Calculated properties

HSE06+D3 run on BSe (Fmm2), free-standing 2D crystal, 3L finished: valence band maximum below the vacuum level = 5.9 eV
r²SCAN run on Ti2Zn3O7(110) (Cmc2_1) finished: valence band maximum below the vacuum level = 6.8 eV
HSE03 run on Cs2GeBr6(110) (Fm-3m), 11.3 Å thick finished: valence band maximum below the vacuum level = 7.0 eV
HSE run on ordered GaSb0.25As0.75(210) (P-43m), half a layer of SbAs termination above Ga, from the bulk band edges finished: valence band maximum below the vacuum level = 5.1 eV
r²SCAN run on NbGaO4(001) (C2/m) finished: valence band maximum below the vacuum level = 7.2 eV
HSE run on Gd5Y3O12 (I212121), (111) surface, ending in 3 O over 3 O and 3 O, from the bulk band edges finished: valence band maximum below the vacuum level = 6.7 eV
HSE run on B1 PbS(111), half a layer of Pb termination above S, from the bulk band edges finished: valence band maximum below the vacuum level = 3.9 eV [experimental value: PbS (Fm-3m): surface ionisation energy = 5 eV (photoemission threshold)]
HSE run on Zr2FePdBi2 (I-42d), (110) surface, ending in Zr2FePdBi2 over Zr2FePdBi2, from the bulk band edges finished: valence band maximum below the vacuum level = 4.2 eV